Simulation summary

Formula; Symmetry; Theory; Result
monoclinic Cs2InCl4; #12; r2SCAN+rVV10; "conventional cell volume 1007 Å³; number of formula units Z 4"
Bi2TeO6; Cmce; DFT-PBEsol; "volume of the unit cell 482.6 Å³; number of atoms in the cell 36"
B1 indium mononitride; -; DFT-r2SCAN; "unit cell volume 101.0 Å³; number of atoms in the cell 8"
tetragonal Ga2SbAs; #115; PET-MAD-S 1.6 (machine-learned potential); "unit cell volume 309.2 Å³; number of formula units Z 3; volume per atom 25.77 Å³"
Mg3Ni6Si5; Pmmn; DFT-r2SCAN; "volume of the unit cell 363.2 Å³; number of formula units Z 2"
trigonal Sr2SF2; #164; DFT-r2SCAN; "unit cell volume 103.4 Å³; number of atoms in the cell 5"
trigonal GeNbS4; #164; DFT-r2SCAN; volume of the unit cell (6 atoms) 122.8 Å³
Sn3Si7; I-4m2; MS0; "cell volume V 478.0 Å³; number of formula units Z 2"
orthorhombic CuInSbSe4; #74; DFT-r2SCAN; "unit cell volume 690.0 Å³; number of formula units Z 4; volume per atom 24.64 Å³"
Al3BAs4; R3m; DFT (LDA); "volume of the conventional unit cell (hexagonal axes) 485.7 Å³; number of formula units Z 3; volume per atom 20.24 Å³"
Pb2HfRuO6; I4mm; MACE-MPA-0 (machine-learned potential); "volume of the conventional unit cell 271.5 Å³; number of formula units Z 2; volume per atom 13.58 Å³"
trigonal CdHgSSe; #156; Stillinger-Weber (force field); "cell volume V 105.7 Å³; number of atoms in the cell 4"
rhombohedral B2Al3P2As3; #160; DFT-PBEsol; unit cell volume (hexagonal axes, 30 atoms) 543.8 Å³
T-yttrium orthoniobate; -; DFT-HSE06; volume of the conventional unit cell (24 atoms) 294.9 Å³
hexagonal zirconium diphosphide; #191; CHGNet 0.3.0 (machine-learned potential); "cell volume V 47.91 Å³; number of atoms in the cell 3"
Ba4BiSbO8; Cmmm; r2SCAN+D3(BJ); "unit-cell volume 490.4 Å³; number of formula units Z 2"
trigonal WRhAl; #151; SevenNet-l3i5 (machine-learned potential); unit cell volume (Z = 3) 134.6 Å³
rutile WO2; P42/mnm; DFT-PBEsol; "unit cell volume 66.04 Å³; number of atoms in the cell 6; volume per atom 11.01 Å³"
Ag2CdGeSe2S2; P1; MACE-MPA-0 (machine-learned potential); unit cell volume (Z = 1) 204.7 Å³
orthorhombic Ti4NbC3N2; #71; DFT-r2SCAN; "unit-cell volume 202.2 Å³; number of formula units Z 2"
Ta4Nb4MnFe; Cmmm; DFT-r2SCAN; "volume of the conventional unit cell 327.4 Å³; number of atoms in the cell 20; volume per atom 16.37 Å³"
monoclinic Cs3RbAu2P2; #6; DFT-r2SCAN; "conventional cell volume 274.7 Å³; number of atoms in the cell 8"
monoclinic Pb4SSeTe2; #5; GFN1-xTB (tight binding); "cell volume 891.0 Å³; number of formula units Z 4"
alpha′-Ag3In; #221; DFT-PBEsol; cell volume V (Z = 1) 70.85 Å³
Tl3CuBr6; P21/c; r2SCAN+U+rVV10; "conventional cell volume 586.8 Å³; number of atoms in the cell 20"
V3Cu3Sn2; P-6m2; MACE-MPA-0 (machine-learned potential); "unit cell volume 121.4 Å³; number of formula units Z 1; volume per atom 15.17 Å³"
rhombohedral ScAl3O6; #146; DFT-PBEsol; unit cell volume (hexagonal axes, Z = 3) 276.9 Å³
trigonal LiZn2ScS4; #156; r2SCAN+rVV10; volume of the conventional unit cell (16 atoms) 297.6 Å³
Sb2Se2Te; C2/m; r2SCAN+D3(BJ); unit cell volume (Z = 2) 287.8 Å³
trigonal CsHgInBr6; #149; DFT (LDA); unit cell volume (Z = 1) 334.3 Å³
orthorhombic MnCo3B2; #42; DFT-PBEsol; "unit cell volume 205.7 Å³; number of formula units Z 4; volume per atom 8.569 Å³"
cubic Er4FeAl6Si6; #229; DFT-PBE; "unit-cell volume 581.7 Å³; number of atoms in the cell 34; volume per atom 17.11 Å³"